First-principles data

Zn$_2$Pd$_2$Y (space group P2$_1$/m, #11)
functional: r2SCAN meta-GGA
unit cell volume: 177.3 Å³
number of formula units Z: 2

Al$_2$Ag$_2$SSe$_3$ (space group C2, #5)
functional: DFT (PBEsol)
unit-cell volume: 369.5 Å³
number of formula units Z: 2

SbGaSe$_2$Te (space group R3m, #160)
functional: DFT-LDA
unit cell volume (hexagonal axes, Z = 6): 738.7 Å³

AgK$_5$S$_3$ (space group P-62m, #189)
functional: DFT-LDA
conventional cell volume: 266.7 Å³
number of formula units Z: 1

Mg6PtAg (space group I4/mmm)
functional: HSE06 hybrid DFT
cell volume (Z = 2): 311.0 Å³
volume per atom: 19.44 Å³

Sn$_2$ZrBa$_3$O$_9$ (space group P-3m1, #164)
functional: r2SCAN meta-GGA
volume of the unit cell: 215.1 Å³
number of formula units Z: 1
volume per atom: 14.34 Å³

Bi$_4$TiHf$_3$ (space group Pmmn, #59)
functional: r2SCAN+rVV10
cell volume: 415.7 Å³
number of formula units Z: 2

3R-MoSSe
functional: PET-MAD-S 1.6+D3(BJ) (machine-learned potential)
volume of the unit cell (hexagonal axes, 9 atoms): 172.4 Å³
volume per atom: 19.16 Å³

Zn$_3$Cd$_2$Se$_5$ (space group I-4m2, #119)
functional: DFT (PBEsol)
unit cell volume: 490.6 Å³
number of formula units Z: 2
volume per atom: 24.53 Å³

AuNi$_2$La$_3$ (space group P4/mmm, #123)
functional: MACE-MPA-0 (machine-learned potential)
volume of the unit cell (6 atoms): 144.1 Å³

AlNiAs (space group F-43m, #216)
functional: SCAN
unit cell volume: 174.5 Å³
number of atoms in the cell: 12

CsCl-type RhHf
functional: B3LYP
volume of the unit cell (2 atoms): 35.60 Å³
volume per atom: 17.80 Å³